Task: estimate the r2SCAN+U+rVV10 result for MnCu₂Cs₃Cl₈ (P2₁/m, #11).
Answer: site moments (Mn) 4.40 μB

Q: What does r2SCAN give for copper oxoselenite (Cu₂O(SeO₃)) (P2₁/c, #14)?
A: The rms displacement at 298 K (Cu, a) is 0.092 Å, the rms displacement at 298 K (Cu, b) is 0.081 Å, the rms displacement at 298 K (Cu, c) is 0.090 Å, the rms displacement at 298 K (Se, a) is 0.088 Å, the rms displacement at 298 K (Se, b) is 0.082 Å and the rms displacement at 298 K (Se, c) is 0.095 Å.